Calculated properties

- Cd₄SeS₃ in Pmn2₁, orthorhombic: r2SCAN+rVV10 net magnetic moment 0.00 μB per formula unit
- V₃CrO₈ in C2, monoclinic: r2SCAN+U total spin moment 5.00 μB per formula unit
- Ti3P-type Nb3Si in P42/n: r2SCAN total spin moment per formula unit 0.00 μB
- Sn₂PuF₈ in C2/m, monoclinic: r2SCAN+rVV10 net moment m per formula unit 4.00 μB
- SiC₃P₄O₁₂N₈H₂₀ in P1, triclinic: HSE06+D3 magnetic moment per formula unit 0.00 μB
- YCAt in C2/m, monoclinic: r2SCAN+D4 net moment 0.00 μB/formula unit
- MnSrP₂ in Cccm, orthorhombic: r2SCAN total magnetic moment 0.00 μB/formula unit
- FeNi2Pt4 in Immm: PBEsol (remark: another spin order may be lower) total magnetic moment 5.48 μB per formula unit
- MnLiPO₄ in R3̄, rhombohedral: PBE+U (remark: not the ground state) total magnetic moment 5.00 μB/formula unit
- VTi₃Te₆ in R3̄, rhombohedral: PBEsol net moment 1.80 μB/formula unit
- Cu₄Ir₂Ho₃Si₆ in I4/mmm, tetragonal: r2SCAN (remark: 4f moments left out) total magnetic moment per formula unit 0.00 μB
- Bi₂Sr₂O₇ in Imma, orthorhombic: r2SCAN net magnetic moment 0.00 μB per formula unit
- Al₃Pd₂Co in P4/mmm, tetragonal: WC net magnetic moment 0.42 μB per formula unit
- Nb₅HfC₄ in C2/m, monoclinic: r2SCAN total magnetic moment per formula unit 0.00 μB
- RhScGe in P6̄2m, hexagonal: r2SCAN+rVV10 total spin moment 0.00 μB/formula unit
- ζ-Fe₂N: PBEsol (remark: other calculations of this phase find no net moment) net moment m per formula unit 3.02 μB
- PrSr₂SbO₆ in P2₁/c, monoclinic: HSE06 (remark: 4f moments left out) total spin moment 0.00 μB per formula unit
- LiBe2BO4 in Pc: r2SCAN magnetic moment per formula unit 0.00 μB
- CdBa₂As₂ in Pm, monoclinic: r2SCAN magnetic moment per formula unit 0.00 μB
- Hg₆B₈O₁₅ in C2/c, monoclinic: r2SCAN+rVV10 net moment per formula unit 0.00 μB
- ZnFe₄Mn₃Ta₃Hf in P3m1, trigonal: r2SCAN (remark: the magnetic order is undecided) net moment m per formula unit 8.66 μB
- Ir2NiPt2 in R-3m: LDA total spin moment 0.49 μB/formula unit
- OsSr₂LiO₆ in I4/m, tetragonal: r2SCAN magnetic moment 1.0 μB per formula unit
- Cr₂S₃O₁₂ in R3̄, rhombohedral: revPBE (remark: in its own antiferromagnetic order) magnetic moment per formula unit 0.00 μB
- FeSrO₃ in R3̄m, rhombohedral: r2SCAN+U net moment 2.5 μB/formula unit
- AlCa₃As₃ in Pnma, orthorhombic: r2SCAN magnetic moment 0.00 μB/formula unit
- Pd₃K₂O₆ in P1̄, triclinic: r2SCAN (remark: the magnetic order is undecided) total spin moment per formula unit 0.00 μB
- CuB31N32 in Imm2: r2SCAN+rVV10 magnetic moment 0.00 μB per formula unit
- Zr₇SiO₁₆ in P1, triclinic: r2SCAN magnetic moment 0.00 μB/formula unit
- Co₇V in P6̄m2, hexagonal: PBEsol+SOC (remark: doubtful) magnetic moment 7.67 μB/formula unit
- Be₂Ti₂C₃ in P6₃/mmc, hexagonal: r2SCAN total spin moment 0.00 μB per formula unit
- RbK₂SeO₃F in Cm, monoclinic: r2SCAN magnetic moment per formula unit 0.00 μB